Simulation summary

When cubic O₆Tl₂UZr (Fm3̄m, No. 225) is calculated with r²SCAN, the principal EFG component V_zz at the Tl site is 0.00 ×10²¹ V/m², the principal EFG component V_zz at the U site is 0.00 ×10²¹ V/m², the principal EFG component V_zz at the Zr site is 0.00 ×10²¹ V/m², the principal EFG component V_zz at the O site is 1.45 ×10²¹ V/m², the η_Q(O) is 0.00 and the magnitude of the O quadrupole coupling constant is 0.900 MHz.

When a Na self-interstitial (Naᵢ) in monoclinic Na₃O₆Rb₂Re (C2/m, No. 12) (in the growth limit that most favours this defect) is calculated with r²SCAN with HSE06 band edges (remark: further charges may be stable), the energy of formation for net charge +1 with the electron chemical potential at the VBM is -2.25 eV and the energy of formation for net charge 0 with the electron chemical potential at the VBM is 0.22 eV.

We ran r²SCAN with HSE06 band edges on Co on Ga's site in GaAl2P3 (Cc) (remark: further charges may be stable) and found that its zero-phonon line energy E_ZPL for capture of an electron by the defect with charge 0 is 1.75 eV, its lattice reorganization energy λ (e⁻ capture, initial q = 0) is 0.12 eV, its emission peak energy for radiative electron capture in charge state 0 is 1.62 eV and its FWHM at 300 K of the luminescence from electron capture by a centre of charge 0 is 0.19 eV.

We ran r²SCAN on the (0001) face of rhombohedral Pt₃Ru₂ (R3̄m, No. 166) (Pt-terminated, with Pt and Ru beneath and, on the other side, Pt-terminated, with Ru beneath) and found that its surface energy averaged over both terminations is 1.32 J m-2 and its isotropic part of the mean tensile surface stress is 4.5 N/m.

When orthorhombic AuFr₃Si₄ (Pmmn, No. 59) is calculated with r²SCAN, the heat of formation is -0.18 eV atom⁻¹.

When rhombohedral Fe₃Sc₂Si (R3̄m, No. 166) is calculated with r²SCAN, the principal EFG component V_zz at the Sc site is -1.20 ×10²¹ V/m², the η_Q(Sc) is 0.00, the magnitude of the Sc quadrupole coupling constant is 6.37 MHz, the highest pure quadrupole resonance frequency of scandium is 1.36 MHz, the principal EFG component V_zz at the Fe site is -5.73 ×10²¹ V/m² and the η_Q(Fe) is 0.22.

When Y3Mg3Ir2Cu (P-62m) is calculated with r²SCAN, the principal EFG component V_zz at the Y site is 5.27 ×10²¹ V/m², the η_Q(Y) is 0.58, the principal EFG component V_zz at the Mg site is -0.63 ×10²¹ V/m², the η_Q(Mg) is 0.31, the magnitude of the Mg quadrupole coupling constant is 3.05 MHz and the highest pure quadrupole resonance frequency of magnesium is 0.899 MHz.

We ran r²SCAN+rVV10 on trigonal Sb₂Te(0001)/tetragonal ZnP₂(001) and found that its d_min (film–substrate) is 2.71 Å and its interface dipole Δ is -0.27 eV.